Computed values

According to r2SCAN+rVV10, CsRb2HfBr8 (P2/m) has a unit cell volume (Z = 1) of 410.5 Å³. According to GFN1-xTB (tight binding), Nb₆W (C2/m, No. 12) has a unit cell volume of 258.3 Å³ and a number of atoms in the cell of 14. According to GGA-PBEsol, SrPbAl₂O₆ (Fm-3m, No. 225) has a unit cell volume (Z = 4) of 429.8 Å³. According to rMS-RPBEl, In₃PSb₂ (P3m1, No. 156) has a unit cell volume of 195.0 Å³ and a number of formula units Z of 1. According to r2SCAN+rVV10, C₁₆H₂₁NO₂ (P2₁, No. 4) has a unit cell volume (Z = 2) of 658.4 Å³. According to r2SCAN+rVV10, CsKTeO₃ (P-3m1, No. 164) has a unit cell volume of 262.3 Å³ and a number of formula units Z of 2. According to PET-OMat-S (machine-learned potential), W₃VC₂N₂ (R-3m, No. 166) has a unit cell volume (hexagonal axes, 24 atoms) of 242.4 Å³ and a volume per atom of 10.10 Å³. According to PBE+D3, CuAu-ordered InGaSb2 (P-4m2) has a unit cell volume of 129.0 Å³ and a number of atoms in the cell of 4.